Compound; Space group; Theory; Result
lithium bismuth sulfide (Li₃BiS₃); R3c, rhombohedral; PBEsol; volume of the conventional unit cell (hexagonal axes, Z = 6) 801.1 Å³
aluminum gallium nitride (Al₃GaN₄); Pm3̄m, cubic; PBEsol; "volume of the conventional unit cell (8 atoms) 68.66 Å³; volume per atom 8.583 Å³"
GeC₃O₈; C2, monoclinic; SevenNet-l3i5 (machine-learned potential); volume of the conventional unit cell (24 atoms) 225.2 Å³
gold tin telluride (AuSn₁₅Te₁₆); R3m, rhombohedral; r2SCAN+rVV10; "volume of the conventional unit cell (hexagonal axes) 3038 Å³; number of atoms in the cell 96"
lanthanum zinc antimonide (La₂ZnSb₄); P4̄m2, tetragonal; r2SCAN+rVV10; "volume of the conventional unit cell 199.0 Å³; number of atoms in the cell 7"
hafnium nitride (Hf₃N₄); Pnma, orthorhombic; r2SCAN+rVV10; "volume of the conventional unit cell 335.7 Å³; number of formula units Z 4"
Bi₂₃Cu₈CmO₄₈; C2, monoclinic; r2SCAN+U; "volume of the conventional unit cell (160 atoms) 2400 Å³; volume per atom 15.00 Å³"
iron aluminum americium sulfide (FeAlAm₃S₇); P6₃, hexagonal; r2SCAN; "volume of the conventional unit cell 522.7 Å³; number of atoms in the cell 24; volume per atom 21.78 Å³"
Hf₂CCd; R3m, rhombohedral; r2SCAN; "volume of the conventional unit cell (hexagonal axes) 211.0 Å³; number of formula units Z 3"
VWAl; I4mm; LDA; "volume of the conventional unit cell (6 atoms) 85.69 Å³; volume per atom 14.28 Å³"
rutile TiO₂; P4₂/mnm, tetragonal; LDA; "volume of the conventional unit cell 60.34 Å³; number of atoms in the cell 6; volume per atom 10.06 Å³"
LiPbN; P63mc; LDA; volume of the conventional unit cell (6 atoms) 95.16 Å³